DFT results

Task: estimate the r2SCAN result for CoNi2Cu [R-3m].
Answer: interband part of Im ε(ω) at a photon energy of 3 eV 13 and interband part of Im ε(ω) at a photon energy of 5 eV 4.1

Q: What does r2SCAN+rVV10 give for In₂SnBr₆ [R3]?
A: The electron occupation of the 4p subshell per bromine atom is 5.3 and the band center ε_4p − E_VBM of occupied Br states is -2.18 eV.

Task: estimate the rVV10 result for BaSrSI₂ [P1].
Answer: E_f -2.15 eV/atom

Task: estimate the optPBE-vdW result for V2AlC MAX phase [P63/mmc] (-1% biaxial strain in the (10-10) plane).
Answer: DOS within ~0.2 eV of EF 0.583 states/eV per atom, E(ε) − E(0) 2.884 meV per atom and mean in-plane stress σ∥ (positive = tensile) -3.807 GPa

Q: What does r2SCAN+rVV10 give for K3SbSe3 [P213]?
A: The C11 is 31.3 GPa, the C12 is 9.5 GPa and the C44 is 8.9 GPa.

Task: estimate the r2SCAN result for K₄PuF₁₀ [I4/m].
Answer: magnetization M 0.05 μB/atom

Task: estimate the PET-OMat-S (machine-learned potential) result for ordered Mg₀.₂Zn₀.₈S₀.₂Se₀.₈ [I-4m2].
Answer: lowest q = 0 optical phonon frequency ν_opt (minus sign if imaginary) 47.87 cm^-1

Task: estimate the r2SCAN+SOC result for electrons in K2CN2 [C2/m].
Answer: thermopower S with 1e+18 carriers/cm³ at 300 K -449 μV K⁻¹, thermopower S with 1e+19 carriers/cm³ at 300 K -255 μV K⁻¹, thermopower S with 1e+20 carriers/cm³ at 300 K -93 μV K⁻¹ and thermopower S with 1e+21 carriers/cm³ at 300 K -22 μV K⁻¹

Task: estimate the r2SCAN+U result for CaCoF₆ [R-3].
Answer: incompressibility 23 GPa

Task: estimate the PBE0 result for OsCl4 [Cmmm] (+2% biaxial strain in the (001) plane).
Answer: magnetization M 0.00 μB/atom

Task: estimate the r2SCAN result for Cu₂HfGa [Fm-3m].
Answer: interband part of Im ε(ω) at a photon energy of 3 eV 14 and interband part of Im ε(ω) at a photon energy of 5 eV 12

Q: What does r2SCAN give for LaMn₂GeP [I4mm] (remark: metallic, and in good metals electrons carry most of the heat)?
A: The B/G ratio is 1.35, the longitudinal wave speed cL is 4.85 km s⁻¹, the transverse wave speed cT is 2.96 km s⁻¹, the Debye-averaged speed of sound is 3.27 km s⁻¹, the Debye temperature θD is 367 K and the minimal lattice thermal conductivity (k_min) is 0.85 W/m-K.

Q: What does r2SCAN+rVV10 give for the cubic TaN(100)/rhombohedral LaCuO₂(01-12) interface (remark: this method failed a lab check: work of separation)?
A: The work of separation is 1.37 J/m².

Task: estimate the r2SCAN, at 300 K with vibrations result for Zr₂Mo₂C₃ [C2/m].
Answer: mean atomic volume at T = 300 K (r²SCAN, lattice vibrations included) 13.25 A^3/atom

Q: What does r2SCAN+rVV10 give for the rhombohedral NiS(11-20)/monoclinic Y₂SiO₅(20-1) interface (remark: this method failed a lab check: work of separation)?
A: The work of separation is 0.671 J/m².

Task: estimate the PBEsol result for Mg₆IrRh₂ [P-3m1].
Answer: lowest q = 0 optical phonon frequency ν_opt (minus sign if imaginary) 73.42 cm^-1, basal-plane resistivity due to electron-phonon scattering at 300 K 9.035 uOhm cm, phonon-limited resistivity along the c axis at 300 K 14.74 uOhm cm, total EPC strength λ 0.202 and mean free path of electrons at 300 K 15.32 nm

Task: estimate the G0W0@r2SCAN result for As₃Se₂ [R-3m].
Answer: G0W0 electron lifetime at 2 eV 17.9 fs, electron inelastic mean free path λ at 2 eV in the G0W0 approximation 11.8 nm, electron inelastic mean free path λ at 5 eV in the G0W0 approximation 1.7 nm, inelastic lifetime τ of 2 eV holes in the G0W0 approximation 4.5 fs and G0W0 hole inelastic mean free path at 2 eV 3.0 nm

Q: What does r2SCAN give for Pd₄Au₂Zn₃ [C2/m]?
A: The V/N is 14.9 A^3/atom.

Q: What does r2SCAN give for Ba₂PdPt₃Ge₄ [P-4m2]?
A: The incompressibility is 92 GPa.

Task: estimate the revM06 result for ordered Mg₀.₅Hg₀.₅S [P-4m2] (-3% uniaxial deformation along [100], cell otherwise fixed).
Answer: calculated band gap 3.60 eV

Q: What does r2SCAN give for the Zn-for-Al or Zn-for-Ga substitution at the heterointerface of AlAs on (001)-oriented GaAs (incorporated dose: 1.56x10^14 at/cm2)?
A: The interfacial segregation energy relative to bulk GaAs is 0.05 eV, the interfacial segregation energy relative to bulk AlAs is -0.23 eV and the energy of partitioning from GaAs into AlAs is 0.28 eV.

Task: estimate the r2SCAN result for the (10-10) surface of Mo2GeC [P63/mmc].
Answer: surface energy per unit area 1.46 J/m²

Task: estimate the r2SCAN+rVV10 result for the cubic Ag(100)/tetragonal Cu₂ZnSiTe₄(001) interface (remark: this method failed a lab check: work of separation).
Answer: work of separation 1.04 J/m²

Task: estimate the r2SCAN result for CaScS₂F [P4/nmm] (T = 600 K).
Answer: v_median of heat carriers along the axis of smallest κ 2.6 km s⁻¹ and τ_median of heat carriers along the axis of smallest κ 5.6 ps